{"formula": "orthorhombic BZBP", "sg": "Pmn2_1", "xc": "DFT-r2SCAN", "ν of the strongest IR band [cm-1]": 914, "intensity of the strongest IR band [km/mol]": 2132, "total integrated IR intensity [km/mol]": 18192, "frequency of the highest polar LO mode [cm-1]": 1462}
{"formula": "Li4(OH)3Cl", "sg": "P21/m", "xc": "DFT-r2SCAN", "ν of the strongest IR band [cm-1]": 448, "intensity of the strongest IR band [km/mol]": 763, "total integrated IR intensity [km/mol]": 3695, "frequency of the highest polar LO mode [cm-1]": 3799}
{"formula": "Zn4MnS5", "sg": "P3m1", "xc": "r2SCAN and HSE06", "ν of the strongest IR band [cm-1]": 274, "intensity of the strongest IR band [km/mol]": 922, "total integrated IR intensity [km/mol]": 2637, "frequency of the highest polar LO mode [cm-1]": 349}
{"formula": "monoclinic dialuminum triselenide", "sg": "Cc", "xc": "r2SCAN+rVV10 and r2SCAN", "ν of the strongest IR band [cm-1]": 309, "intensity of the strongest IR band [km/mol]": 371, "total integrated IR intensity [km/mol]": 1747, "frequency of the highest polar LO mode [cm-1]": 441}